compound, symmetry, functional, remark, result
Ni₃TeO₆, "R3, No. 146", PBEsol, not the ground state, "unit cell volume (hexagonal axes, 30 atoms) 306.4 Å³; volume per atom 10.21 Å³"
HfNbN₂, "P6̄m2, No. 187", PBEsol, -, cell volume V 43.51 Å³; number of formula units Z 1
PtNi₂, "Cmcm, No. 63", r²SCAN-L, -, cell volume V 150.3 Å³; number of atoms in the cell 12; volume per atom 12.52 Å³
Li2CaO2, Pnma, r2SCAN, -, volume of the unit cell (20 atoms) 198.4 Å³
VBr₃, "P6₃/mcm, No. 193", r²SCAN+U+rVV10, -, cell volume 226.5 Å³; number of atoms in the cell 8
L12 FePd₃, -, LDA, -, cell volume 54.36 Å³; number of atoms in the cell 4
ZnSnF₄, "Cmc2₁, No. 36", r²SCAN+rVV10, -, volume of the conventional unit cell 333.8 Å³; number of atoms in the cell 24
TiWCN, "Pmn2₁, No. 31", PET-OMAD-S (machine-learned potential), -, unit cell volume (8 atoms) 79.52 Å³; volume per atom 9.940 Å³
KBa₂Nb₃O₉, "P3̄m1, No. 164", r2SCAN, -, unit cell volume 201.8 Å³; number of atoms in the cell 15; volume per atom 13.45 Å³
SrCuFeO₃, "Cmce, No. 64", r²SCAN+U, -, cell volume 1445 Å³; number of atoms in the cell 96
NaHSe, P21/m, rev-vdW-DF2, -, cell volume V (6 atoms) 115.4 Å³
In₂GaAl₃As₆, "P3m1, No. 156", SOGGA, -, volume of the conventional unit cell (Z = 1) 292.1 Å³
Nb3Sn, Pm-3m, PBE, -, volume of the unit cell 76.40 Å³; number of atoms in the cell 4
CaLa₂Ni₄Ga₂, "C2/m, No. 12", PET-OMat-S (machine-learned potential), -, cell volume (Z = 2) 351.4 Å³
RhPt₂, "Immm, No. 71", PET-OMat-S (machine-learned potential), -, conventional cell volume 90.44 Å³; number of atoms in the cell 6
ZnRh2In, Fm-3m, MACE-MPA-0 (machine-learned potential), -, cell volume (Z = 4) 247.9 Å³; volume per atom 15.49 Å³
Mn₂TiV₃(PO₄)₆, "R3, No. 146", r2SCAN, -, "cell volume V (hexagonal axes, Z = 3) 1318 Å³"
beta-Ge₃N₄, "P6₃/m, No. 176", r²SCAN+rVV10, -, unit-cell volume (14 atoms) 171.6 Å³
Ag2ReO4, I-42m, r2SCAN, -, volume of the unit cell 829.6 Å³; number of formula units Z 4
BaCdPF, "P4/nmm, No. 129", r2SCAN, -, unit cell volume (Z = 2) 180.1 Å³
K₄Ge(P₂S₆)₂, "C2/c, No. 15", revTPSS, -, unit cell volume 2344 Å³; number of formula units Z 4; volume per atom 27.91 Å³
bixbyite-type Ni₂O₃, -, LDA, doubtful, volume of the conventional unit cell (Z = 16) 702.4 Å³
KMnVS₃, "Cmcm, No. 63", r2SCAN, -, unit cell volume 508.1 Å³; number of formula units Z 4
Sc₂InGaN₄, "R3m, No. 160", rev-vdW-DF2, -, "unit cell volume (hexagonal axes, 24 atoms) 273.6 Å³; volume per atom 11.40 Å³"